DFT results

compound & functional & remark & zero-frequency dielectric constant \\
\hline
melt-quenched amorphous Si$_{0.58}$Al$_{0.35}$Ca$_{0.07}$O$_x$N$_y$ (N/(N+O) = 0.14) & DFT-r2SCAN & a learned potential made the glass & 6.286 \\
glassy Ge39Te37Se24 & DFT-r2SCAN & a learned potential made the glass & 17.468 \\